First-principles data

Cs2LiTaO4 (Cmc2_1, No. 36) | DFT (r2SCAN) | unit cell volume (Z = 4): 655.4 Å³
columbite-type MnV2O6 | r²SCAN+U | unit-cell volume (Z = 4): 371.5 Å³
Ta3Nb2W3 (Immm, No. 71) | DFT (PBEsol) | volume of the unit cell (16 atoms): 267.9 Å³
ZrSn2S6 (P-31c, No. 163) | r²SCAN+D3(BJ) | cell volume: 417.5 Å³ | number of formula units Z: 2 | volume per atom: 23.19 Å³
CsCl-type ScAg | DFT (PBE) | cell volume V: 40.64 Å³ | number of formula units Z: 1 | volume per atom: 20.32 Å³
PtNi (R-3m) | DFT (PBEsol) | unit-cell volume (hexagonal axes): 78.06 Å³ | number of formula units Z: 3
α-ThSi2-type LaSi2 | PET-MAD-S 1.6 (machine-learned potential) | volume of the conventional unit cell (12 atoms): 258.2 Å³
HfVGe (P4/nmm, No. 129) | PET-MAD-S 1.6 (machine-learned potential) | unit cell volume: 98.76 Å³ | number of atoms in the cell: 6
C17H16N2O3 (P-1, No. 2) | r²SCAN+rVV10 | unit cell volume (76 atoms): 669.6 Å³
In3Ga2BSb6 (P3m1, No. 156) | PET-OMAD-S (machine-learned potential) | unit cell volume (12 atoms): 355.2 Å³
ZrSnO4 (P2/c) | HSE06+D3 | unit cell volume (Z = 2): 142.7 Å³
Cs2Cd3Te4 (Ibam, No. 72) | DFT (PBE) | volume of the unit cell: 1464 Å³ | number of atoms in the cell: 36